- Ti$_9$O$_2$N$_4$ (P$\bar{3}$c1): r2SCAN+DMFT at 600 K with no U on the anions conductivity spectral weight from 0 to 0.5 eV in DMFT, normalised to its band-theory value 95 %, DMFT luminous transmittance of a 10 nm thick metallic film 26 %, solar-weighted absorptance of a smooth, flat surface from dynamical mean-field theory 45.4 %, DMFT absorption coefficient at 5000 nm 26.7 per μm, 5000 nm optical reflectivity within DMFT 85 %, theoretical paramagnetic-state gap in the dynamical mean-field theory calculation of optical properties 0.0 eV